Computed values

| Formula | Space group | Case | Functional | Remark | Result |
|---|---|---|---|---|---|
| LiYb(CO3)2 | C2/c | - | r²SCAN | - | energy above the convex hull 0.0 meV/atom; cohesive energy 5.76 eV atom⁻¹; mass density 4.95 g/cc; formation energy E_f calculated with spin–orbit coupling (SOC) -2.180 eV atom⁻¹ |
| LaTe | P6₃/mmc, #194 | - | r2SCAN+rVV10 | - | C_abs/V of a small sphere in water (400–700 nm) 13 μm²/μm³; C_abs/V of a small sphere in water (700–1350 nm) 11 μm²/μm³ |
| LiTbSe₂ | R3̄m, #166 | magnesium replacing terbium, in the growth that favours it most | r2SCAN with HSE06 band edges | - | ΔH_f (E_F = E_VBM + E_g/2) 0.06 eV |
| LaGdHf2O7 | Imma | - | r²SCAN | - | electron effective mass along b 7.6 m0; m_e*[001] 12 m0; a-axis electron effective mass 17 m0 |
| LiRh₂Al | Fm3̄m, #225 | - | GAM | - | ΔH_f -0.51 eV atom⁻¹ |
| Pb₂ZrTiO₆ | I4mm, #107 | oxygen vacancy, site 2a at 0 0 0.45, in the growth that favours it most | r2SCAN with HSE06 band edges | further charges may be stable | formation energy at the VBM for charge state +2 -2.98 eV; formation energy at the VBM for charge state +1 0.08 eV; formation energy at the VBM for charge state 0 2.74 eV |
| ZnIn₂SiN₄ | Pmn2₁, #31 | - | r²SCAN | - | mass density 6.17 g/cc; energy relative to competing phases 36 meV/atom; cohesive energy 4.25 eV atom⁻¹ |
| Y₅TiAs₆ | C2/m, #12 | - | r²SCAN | - | average interband ε₂ between 800 and 2500 nm 8.4 |
| Ti₄CrMnAl₂ | P4̄m2, #115 | double counting: fixed, bands: pbesol, kelvin: 600 | PBEsol+DMFT at 600 K with a fixed double counting, paramagnetic | - | band gap of the paramagnetic state from DMFT 0.0 eV; DFT+DMFT mass enhancement factor 2.05; electronic specific heat coefficient γ per formula unit from dynamical mean-field theory 65.2 mJ/(mol K²); DMFT persistent local moment 1.54 μ_B; DMFT instantaneous local magnetic moment 2.6 μ_B |
| La2Be2O5 | C2/c | - | HSE | - | computed minimum direct energy gap 5.70 eV; computed fundamental gap including spin–orbit effects 5.68 eV |
| Sb₂Te₃ | P3̄m1, #164 | - | r2SCAN+rVV10 | - | m_e* 0.14 m0 |
| MnNb₃S₆ | P6₃22, #182 | - | r²SCAN | - | compression modulus 75 GPa |
| Rb₂CdO₂ | Pbcn, #60 | - | r2SCAN with spin–orbit coupling | - | valence-band spin splitting 0.00 meV; VB spin-splitting coefficient α 0.00 eV Å; conduction-electron spin splitting 0.00 meV; k-linear conduction-band spin-splitting coefficient 0.00 eV Å |
| InₓGa₁₋ₓP (x = 0.875)/InAs₁₋ₓPₓ (x = 0.3125) heterostructure grown on InP(001) | - | - | HSE06 with spin–orbit coupling | - | conduction band offset (InAs₀.₆₈₇₅P₀.₃₁₂₅ relative to In₀.₈₇₅Ga₀.₁₂₅P) -0.330 eV; valence band offset (In₀.₈₇₅Ga₀.₁₂₅P relative to InAs₀.₆₈₇₅P₀.₃₁₂₅) -0.384 eV; computed energy gap of In₀.₈₇₅Ga₀.₁₂₅P 1.345 eV; computed energy gap of InAs₀.₆₈₇₅P₀.₃₁₂₅ 0.631 eV |
| GaMo4Te4Se4 | F-43m | - | HSE | - | computed minimum direct energy gap 1.10 eV |
| AgHfNbO₅ | C2/c, #15 | - | HISS | - | frequency of the lowest Γ-point optical mode (negative values denote imaginary frequencies) -45.35 cm-1 |